Computed values

Calculations on ordered Sr₀.₅Ca₀.₅O₂ in P4/mmm, #123 with r2SCAN+rVV10 yield a conventional cell volume of 76.74 Å³ and a number of atoms in the cell of 6.
Calculations on PtRu₂Nb in P4/mmm, #123 with PET-OMat-S (machine-learned potential) yield a conventional cell volume (Z = 1) of 60.35 Å³.
Calculations on CuCa₂H₅ in I4mm, #107 with DFT-r2SCAN yield a conventional cell volume (Z = 2) of 169.6 Å³ and a volume per atom of 10.60 Å³.
Calculations on ScTaO₄ (scandium orthotantalate) in I4̄m2, #119 with SCAN+rVV10 yield a conventional cell volume of 157.0 Å³, a number of atoms in the cell of 12 and a volume per atom of 13.09 Å³.
Calculations on AgF2 in Immm with r2SCAN+rVV10 yield a conventional cell volume (6 atoms) of 81.60 Å³.
Calculations on FeMgF₆ in P4₂nm, #102 with DFT-r2SCAN yield a conventional cell volume of 194.9 Å³, a number of atoms in the cell of 16 and a volume per atom of 12.18 Å³.
With DFT-PBE, we obtain for PtRu₂W in Fm3̄m, #225 a conventional cell volume (16 atoms) of 239.7 Å³.
With SevenNet-0+D3(BJ) (machine-learned potential), we obtain for 3R-gallium(II) selenide a conventional cell volume (hexagonal axes) of 297.6 Å³, a number of formula units Z of 6 and a volume per atom of 24.80 Å³.
With DFT-r2SCAN, we obtain for Nb₂Bi₃LaPbO₁₁Te in P2₁, #4 a conventional cell volume of 592.8 Å³ and a number of formula units Z of 2.
Calculations on HgSe (mercuric selenide) in Cmcm, #63 with rev-vdW-DF2 yield a conventional cell volume (8 atoms) of 201.0 Å³.
Calculations on YZrAsS in P4/nmm with DFT-r2SCAN yield a conventional cell volume of 166.6 Å³ and a number of formula units Z of 2.
Calculations on pyrochlore Lu2Hf2O7 in Fd-3m with AM05 yield a conventional cell volume of 1100 Å³, a number of atoms in the cell of 88 and a volume per atom of 12.50 Å³.